Computed values

r2SCAN predicts that Ba2Au15In2 [R-3m] has a plasma frequency ω$_p$ of 3.98 eV, a √⟨v_F²⟩ of 5.71 ×10⁵ m/s, a ρ$_{0λ}$ product of 19.2 ×10⁻¹⁶ Ω m², a minimum unscreened plasma frequency of 3.51 eV, a largest intraband plasma frequency of 4.78 eV and a ρ$_{0λ}$ along the best axis of 14.2 ×10⁻¹⁶ Ω m². r2SCAN gives orthorhombic Zr$_3$Ti [Pmmn, #59] a plasma frequency ω$_p$ of 3.28 eV, a √⟨v_F²⟩ of 3.30 ×10⁵ m/s, a ρ$_{0λ}$ product of 16.5 ×10⁻¹⁶ Ω m², a minimum unscreened plasma frequency of 3.16 eV, a largest intraband plasma frequency of 3.46 eV and a ρ$_{0λ}$ along the best axis of 14.0 ×10⁻¹⁶ Ω m². r2SCAN gives rhombohedral Cu$_3$NiCr$_8$S$_{16}$ [R3m, #160] a plasma frequency ω$_p$ of 1.32 eV, a √⟨v_F²⟩ of 1.77 ×10⁵ m/s, a ρ$_{0λ}$ product of 58.4 ×10⁻¹⁶ Ω m², a minimum unscreened plasma frequency of 1.30 eV, a largest intraband plasma frequency of 1.36 eV and a ρ$_{0λ}$ along the best axis of 55.0 ×10⁻¹⁶ Ω m². r2SCAN predicts that triclinic PdAu$_7$In$_4$ [P$\bar{1}$, #2] has a plasma frequency ω$_p$ of 5.46 eV, a √⟨v_F²⟩ of 8.37 ×10⁵ m/s, a ρ$_{0λ}$ product of 14.6 ×10⁻¹⁶ Ω m², a minimum unscreened plasma frequency of 5.04 eV, a largest intraband plasma frequency of 5.92 eV and a ρ$_{0λ}$ along the best axis of 13.0 ×10⁻¹⁶ Ω m². r2SCAN gives hexagonal LaAlGe (lanthanum aluminum germanide) [P$\bar{6}$m2, #187] a plasma frequency ω$_p$ of 2.31 eV, a √⟨v_F²⟩ of 4.91 ×10⁵ m/s, a ρ$_{0λ}$ product of 48.3 ×10⁻¹⁶ Ω m², a minimum unscreened plasma frequency of 2.14 eV, a largest intraband plasma frequency of 2.39 eV and a ρ$_{0λ}$ along the best axis of 45.9 ×10⁻¹⁶ Ω m². r2SCAN gives Tb4RhIn [F-43m] a plasma frequency ω$_p$ of 1.41 eV, a √⟨v_F²⟩ of 1.96 ×10⁵ m/s and a ρ$_{0λ}$ product of 53.2 ×10⁻¹⁶ Ω m². r2SCAN predicts that orthorhombic CaLaRh$_2$In$_4$ [Amm2, #38] has a plasma frequency ω$_p$ of 3.79 eV, a √⟨v_F²⟩ of 5.54 ×10⁵ m/s, a ρ$_{0λ}$ product of 19.7 ×10⁻¹⁶ Ω m², a minimum unscreened plasma frequency of 3.45 eV, a largest intraband plasma frequency of 4.18 eV and a ρ$_{0λ}$ along the best axis of 15.8 ×10⁻¹⁶ Ω m². r2SCAN gives tetragonal Ti$_3$Fe$_2$Ru [P4/mmm, #123] a plasma frequency ω$_p$ of 3.26 eV, a √⟨v_F²⟩ of 3.88 ×10⁵ m/s, a ρ$_{0λ}$ product of 20.3 ×10⁻¹⁶ Ω m², a minimum unscreened plasma frequency of 1.81 eV, a largest intraband plasma frequency of 3.78 eV and a ρ$_{0λ}$ along the best axis of 15.2 ×10⁻¹⁶ Ω m². r2SCAN gives tetragonal Mn$_2$Au$_6$Ga [P4$_2$/mnm, #136] a plasma frequency ω$_p$ of 5.45 eV, a √⟨v_F²⟩ of 7.61 ×10⁵ m/s, a ρ$_{0λ}$ product of 14.2 ×10⁻¹⁶ Ω m², a minimum unscreened plasma frequency of 5.10 eV, a largest intraband plasma frequency of 6.09 eV and a ρ$_{0λ}$ along the best axis of 12.0 ×10⁻¹⁶ Ω m². r2SCAN predicts that tetragonal Ba$_2$AgGa$_4$Ge$_3$ [P$\bar{4}$m2, #115] has a plasma frequency ω$_p$ of 3.63 eV, a √⟨v_F²⟩ of 5.43 ×10⁵ m/s, a ρ$_{0λ}$ product of 24.1 ×10⁻¹⁶ Ω m², a minimum unscreened plasma frequency of 1.47 eV, a largest intraband plasma frequency of 4.32 eV and a ρ$_{0λ}$ along the best axis of 17.7 ×10⁻¹⁶ Ω m². r2SCAN predicts that monoclinic Sc$_6$As$_3$SeS$_2$ [C2/m, #12] has a plasma frequency ω$_p$ of 4.34 eV, a √⟨v_F²⟩ of 6.07 ×10⁵ m/s, a ρ$_{0λ}$ product of 16.6 ×10⁻¹⁶ Ω m², a minimum unscreened plasma frequency of 4.09 eV, a largest intraband plasma frequency of 4.71 eV and a ρ$_{0λ}$ along the best axis of 14.6 ×10⁻¹⁶ Ω m². r2SCAN predicts that MgGa3 [Pmm2] has a plasma frequency ω$_p$ of 9.65 eV, a √⟨v_F²⟩ of 13.1 ×10⁵ m/s, a ρ$_{0λ}$ product of 7.34 ×10⁻¹⁶ Ω m², a minimum unscreened plasma frequency of 8.58 eV, a largest intraband plasma frequency of 10.27 eV and a ρ$_{0λ}$ along the best axis of 6.56 ×10⁻¹⁶ Ω m².